DFT results

## Hf3S5Se [Cm]
rev-vdW-DF2 results
hole mass (harmonic mean over directions): 0.317 m_e

## GaNa2KH6 [Fm-3m]
SG4 results
remark: doubtful
hole mass (harmonic mean over directions): 5.705 m_e

## ScSrBaSbO6 [R3]
LAK results
remark: doubtful
hole mass (harmonic mean over directions): 1.433 m_e

## SrPtH4 [Immm], +3.38% shear strain between [001] and [100]
DFT (LDA) results
hole mass (harmonic mean over directions): 0.397 m_e
energy relative to the unstrained cell: 0.657 meV/atom
shear stress: 0.542 GPa

## CsKTeSe [P3m1]
DFT (PBEsol) results
remark: doubtful
hole mass (harmonic mean over directions): 1.506 m_e

## GaInRbCsO4 [I-4]
DFT (LDA) results
hole mass (harmonic mean over directions): 1.955 m_e
highest zone-centre vibration of the computed cell: 728.0 cm⁻¹
energy of mixing from CsRbGa2O4 and CsRbIn2O4 in the I-4 structure: 6.211 meV/atom

## Te2Se [P63mc]
r²SCAN+D3(BJ) results
remark: doubtful
hole mass (harmonic mean over directions): 0.288 m_e

## C3H3BrN2O3 [P21/m], +0.5% biaxial strain in the (001) plane
DFT (LDA) results
remark: doubtful
hole mass (harmonic mean over directions): 2.905 m_e

## ScBN2 [R3m]
TM results
hole mass (harmonic mean over directions): 0.671 m_e

## silver(I) metaphosphate (AgPO3) [C2/m]
DFT (r2SCAN) results
hole mass (harmonic mean over directions): 1.143 m_e

## Al2GaIn3As6 [Pmm2]
DFT (PBEsol) results
hole mass (harmonic mean over directions): 0.070 m_e
shear modulus (Hill average): 32.49 GPa
Young's modulus (Hill average): 83.19 GPa
Poisson's ratio (Hill average): 0.280
Vickers hardness (empirical estimate): 4.906 GPa

## YBiNb2O8 [I-4]
SCAN+rVV10 results
hole mass (harmonic mean over directions): 1.607 m_e

## Fr9BiSb2 [Immm]
DFT (r2SCAN) results
remark: doubtful
hole mass (harmonic mean over directions): 0.699 m_e

## germanium disulphide (GeS2) [I-42d], ε_biax = -1% in the (100) plane
DFT (PBEsol) results
hole mass (harmonic mean over directions): 0.561 m_e
energy relative to the unstrained cell: 1.233 meV/atom
mean in-plane stress, positive in tension: -0.621 GPa

## α-SnWO4, +1.2% shear deformation between [010] and [001]
DFT (PBEsol) results
hole mass (harmonic mean over directions): 1.395 m_e
energy relative to the unstrained cell: 0.378 meV/atom
shear stress: 0.728 GPa

## SnCdNa2SeS3 [P1]
DFT (PBEsol) results
hole mass (harmonic mean over directions): 0.607 m_e
shear modulus (Hill average): 7.43 GPa
Young's modulus (Hill average): 20.39 GPa
highest zone-centre vibration of the computed cell: 338.8 cm⁻¹
energy of mixing from Na2CdSnS4 and Na2CdSnSe4 in the I-4 structure: 0.708 meV/atom
Poisson's ratio (Hill average): 0.371

## zinc zirconate (ZnZrO3) [R-3]
LDA+U results
remark: doubtful
hole mass (harmonic mean over directions): 1.661 m_e

## K3RbI4 [Cmmm]
r²SCAN+D4 results
hole mass (harmonic mean over directions): 1.106 m_e

## Zn3HgSe3Te [R3m]
r²SCAN+rVV10 results
hole mass (harmonic mean over directions): 0.193 m_e

## caesium auride oxide (Cs3AuO) [Pm-3m]
TASK results
hole mass (harmonic mean over directions): 1.077 m_e

## ScSiGeTaO8 [I-4m2]
DFT (PBEsol) results
remark: doubtful
hole mass (harmonic mean over directions): 2.889 m_e

## CuMn2InTe4 [I-42m]
MS-PBEl results
hole mass (harmonic mean over directions): 0.495 m_e
largest spin moment on one atom: 4.334 μB

## AlSc2BN4 [Pm], fixed Ga2AlBN4 cell
DFT (PBEsol) results
hole mass (harmonic mean over directions): 0.932 m_e

## SnAl2ZnSb4 [I-42m]
DFT (PBEsol) results
hole mass (harmonic mean over directions): 0.085 m_e
shear modulus (Hill average): 26.68 GPa
Young's modulus (Hill average): 68.03 GPa
elastic constant C11: 74.88 GPa
elastic constant C12: 38.95 GPa

## Cs2LiAlCl6 [Fm-3m]
TASK results
remark: doubtful
hole mass (harmonic mean over directions): 1.814 m_e

## carborundum (SiC) [P3m1]
DFT (PBEsol) results
hole mass (harmonic mean over directions): 0.567 m_e
median energy of the optical transitions: 7.180 eV
measured: SiC (alpha, wurtzite, P63mc): hole mass 1 m_e (300 K)

## ScSb3Se4Te2, sheet
DFT (LDA) results
hole mass (harmonic mean over directions): 0.686 m_e

## ScSbSe3, two-dimensional structure, biaxial strain ε_∥ = +1.6%
LAK results
hole mass (harmonic mean over directions): 0.459 m_e
energy relative to the unstrained cell: 4.392 meV/atom
mean in-plane stress, positive in tension: 1.637 N/m

## GaLuB2O6 [R-3], ε_biax = +3% in the (0001) plane
DFT (r2SCAN) results
hole mass (harmonic mean over directions): 2.139 m_e
mean in-plane stress, positive in tension: 11.20 GPa

## B-V2O5 [C2/c]
DFT (PBEsol) results
hole mass (harmonic mean over directions): 1.782 m_e

## copper sesquioxide (Cu2O3) [Fdd2]
mBJ results
hole mass (harmonic mean over directions): 2.479 m_e

## ZrMg2O4 [C2/m]
DFT (PBEsol) results
hole mass (harmonic mean over directions): 0.907 m_e